Calculated properties

C2H8Hg3NSb3Se8 [Aem2]
functional: r²SCAN+rVV10
unit cell volume: 2020 Å³
number of atoms in the cell: 100
volume per atom: 20.20 Å³

W5MoAl2 [P-4m2]
functional: EAM (force field)
unit cell volume (8 atoms): 133.9 Å³

CrTaC2 [P4/mmm]
functional: rSCAN
volume of the unit cell (4 atoms): 41.36 Å³

MnMg$_{3}$O$_{4}$ [Pmmm]
functional: MACE-MPA-0 (machine-learned potential)
unit cell volume (8 atoms): 82.07 Å³

Ba4Au3Ge20 [Pm-3n]
functional: LAK
cell volume V: 1346 Å³
number of atoms in the cell: 54

CoLaBN [P4/nmm]
functional: PBE
conventional cell volume (Z = 2): 103.1 Å³

CsAgAc2F8 [P2/m]
functional: r²SCAN
unit cell volume: 235.6 Å³
number of atoms in the cell: 12

vacancy-ordered double perovskite ZrCs$_{2}$Br$_{6}$ [Fm$\bar{3}$m]
functional: HSE06
cell volume V (36 atoms): 1383 Å³